First-principles data

r²SCAN predicts that Li5Ru2Al4 (R-3m) has a magnetic moment of 0.00 μB per formula unit.